{"compound": "trigonal SnSiGe2", "space_group": "P3m1, #156", "system": "(11-20) face, 4.2 Å film, hydrogen-capped", "method": "PBE", "film thickness t between the outermost non-hydrogen atom centers [angstrom]": 2.173, "minimum interatomic distance excluding H atoms [angstrom]": 2.407}